DFT results

Within r²SCAN+rVV10, CsKCdCl4 (No. 11) is found to have an electron effective mass of 0.54 m_0.